Formula, Space group, Case, Functional, Remark, Mean electron effective mass [electron masses]
Cs2GeCl5Br, "I4mm, No. 107", -, HISS, -, 0.62
OsK2Cl4F2, "I4/mmm, No. 139", -, r2SCAN+rVV10, -, 31.00
Bi2MgHfO6, R3, -, DFT (r2SCAN), -, 0.65
V2ZrSrO8, "C2/m, No. 12", -, DFT (r2SCAN), -, 1.30
TiHfPb2O6, "Imm2, No. 44", -, MS0, -, 0.38
Rh2ScAc3O9, "P-3m1, No. 164", -, DFT (r2SCAN), -, 0.67
Cd2AsBr, I-42d, -, HISS, -, 0.14
Hg2PBr, "Pmma, No. 51", -, r2SCAN+rVV10, -, 0.18
SiBiTe3, "R-3, No. 148", "2D sheet, 3 layers", HSE06+D3, -, 0.12
NaBC4O8 (sodium bis(oxalato)borate), "Cmcm, No. 63", -, DFT (r2SCAN), -, 5.30
MoWSe2S2, "P-6m2, No. 187", -, r2SCAN+rVV10, -, 0.44
EuNa2SiO4, "I-42m, No. 121", -, DFT (r2SCAN), -, 0.44
NbHf2YO8, "I-4m2, No. 119", -, LMBJ, -, 1.47
CsNaV2O6, C2/c, -, DFT (r2SCAN), -, 4.20
Al3Ga5Te3Se5, "P3m1, No. 156", at 1 GPa, MVS, -, 0.58
LiBSe2, I-42d, -0.5% uniaxial strain along [001], hybrid DFT (HSE06), -, 0.39
TiP2O7 (titanium pyrophosphate), "P2_1/c, No. 14", -, DFT (r2SCAN), -, 5.70
Ag2Ba2TeSF2, "P4mm, No. 99", -, DFT (r2SCAN), -, 0.39
MnKCsF4, "I4mm, No. 107", -, r2SCAN+U, -, 0.51
HP1-silicon disulfide, -, +1.2% shear strain between [010] and [100], r2SCAN+rVV10, -, 0.65
Mn3O5B, "P2/m, No. 10", -, r2SCAN+U, -, 0.33
K2Hg(SO4)2, R-3m, -, DFT (r2SCAN), -, 0.57
WSrBa2O6, "P2_1/c, No. 14", -, DFT (r2SCAN), -, 0.90
CHO, P-1, -, r2SCAN+rVV10, -, 4.00
Rh2K3Cl9, "P6_3/mmc, No. 194", -, r2SCAN+rVV10, -, 1.50
CsInBr2, C2/c, -, DFT (r2SCAN), -, 0.70
BaCs2I2Cl2, "I4/mmm, No. 139", -, r2SCAN+rVV10, -, 0.38
Ba2TeCl2, "P-3m1, No. 164", -, DFT-LDA, -, 0.51
RbSbC2O6, "C2/c, No. 15", -, DFT (r2SCAN), -, 6.70
Bi3Se5O14F, "P2_1, No. 4", -, DFT (r2SCAN), -, 2.40
VCu3Te2Se2, "Cmm2, No. 35", -, DFT (r2SCAN), -, 2.00
InSeBr, P3m1, -, MS2, doubtful, 0.22